{"compound": "rhombohedral Ca3GeSe4 (0001)", "space_group": "R-3m", "method": "r2SCAN+rVV10", "E_surf [J/m²]": 0.4}
{"compound": "hexagonal NaPt3B (0001)", "space_group": "P6/mmm", "system": "top layer half a layer of Na, then 3 Pt", "method": "r2SCAN", "E_surf [J/m²]": 1.4}
{"compound": "rhombohedral Cu3ScSe3 (10-11)", "space_group": "R-3", "method": "r2SCAN", "E_surf [J/m²]": 0.4}
{"compound": "monoclinic Co3Ni2Pt3Cu (001)", "space_group": "C2", "method": "r2SCAN", "E_surf [J/m²]": 1.8}
{"compound": "orthorhombic Ag2GeTe2S (100)", "space_group": "Cmc21", "method": "r2SCAN", "E_surf [J/m²]": 0.1}
{"compound": "orthorhombic Ca3Ni4Si4 (103)", "space_group": "Immm", "system": "treated as non-magnetic", "method": "PBEsol", "E_surf [J/m²]": 1.2}
{"compound": "orthorhombic Al4CO4 (110)", "space_group": "Cmc21", "system": "top layer Al, then Al and CO2", "method": "r2SCAN", "E_surf [J/m²]": 2.6}
{"compound": "SnCl2", "space_group": "P-3m1", "system": "(11-22) surface", "method": "r2SCAN+rVV10", "remark": "perhaps lowered by a distortion", "E_surf [J/m²]": 0.1}
{"compound": "C15 YRh2 (100)", "system": "top layer half a layer of Y, then 2 Rh", "method": "r2SCAN", "E_surf [J/m²]": 1.9}
{"compound": "monoclinic In2Sn (20-1)", "space_group": "C2/m", "method": "r2SCAN+rVV10", "E_surf [J/m²]": 0.5}
{"compound": "orthorhombic Sr3AgHBrF3 (001)", "space_group": "Pmmn", "method": "r2SCAN", "E_surf [J/m²]": 0.1}
{"compound": "monoclinic Sc3AsSe2 (010)", "space_group": "C2/m", "system": "5.7 Å slab", "method": "PBEsol", "E_surf [J/m²]": 1.3}